Computed values

orthorhombic scandium telluride Sc<sub>9</sub>Te<sub>2</sub> in Cmc2<sub>1</sub>, #36 was studied in DFT (r2SCAN), where its volume of the unit cell equals 2109 Å³, its number of atoms in the cell equals 88 and its volume per atom equals 23.97 Å³.

tetragonal vanadium niobium nitride VNbN<sub>2</sub> in P4/mmm, #123 was studied in DFT-PBE, where its volume of the conventional unit cell equals 39.84 Å³ and its number of atoms in the cell equals 4.

Within MACE-MPA-0 (machine-learned potential), pyrochlore Ge<sub>2</sub>In<sub>2</sub>O<sub>7</sub> is found to have a unit cell volume of 961.4 Å³ and a number of formula units Z of 8.

ScAl3N4 in P-43m was studied in AM05, where its cell volume equals 91.13 Å³ and its number of atoms in the cell equals 8.

Within DFT-PBE, orthorhombic zirconium nickel zinc germanide Zr<sub>2</sub>Ni<sub>2</sub>ZnGe in Amm2, #38 is found to have a unit-cell volume of 370.5 Å³ and a number of formula units Z of 4.

orthorhombic strontium zinc oxide SrZnO<sub>2</sub> in Cmcm, #63 was studied in HISS, where its cell volume equals 218.1 Å³ and its number of formula units Z equals 4.

tetragonal As<sub>4</sub>Bi<sub>3</sub>O<sub>16</sub>Y in P-4, #81 was studied in r2SCAN+rVV10, where its unit-cell volume equals 295.0 Å³ and its number of atoms in the cell equals 24.

tetragonal lanthanum molybdenum oxide La<sub>2</sub>MoO<sub>6</sub> in I-42m, #121 was studied in rMS-RPBEl, where its conventional cell volume equals 304.1 Å³ and its number of formula units Z equals 2.

Within DFT (LDA), orthorhombic B<sub>2</sub>C<sub>3</sub>O<sub>3</sub>Zn<sub>6</sub> in Pmm2, #25 is found to have a unit cell volume (14 atoms) of 153.6 Å³ and a volume per atom of 10.97 Å³.

Within vdW-DF3-opt2, CsCl-type LiPd in Pm-3m, #221 is found to have a volume of the unit cell of 25.95 Å³, a number of formula units Z of 1 and a volume per atom of 12.98 Å³.

rhombohedral strontium nickel fluoride SrNiF<sub>6</sub> in R-3m, #166 was studied in MACE-MPA-0+D3(BJ) (machine-learned potential), where its volume of the unit cell (hexagonal axes, Z = 3) equals 308.1 Å³.

tetragonal lanthanum tin carbide LaSnC in P4/nmm, #129 was studied in hybrid DFT (HSE06), where its cell volume V (Z = 2) equals 143.6 Å³.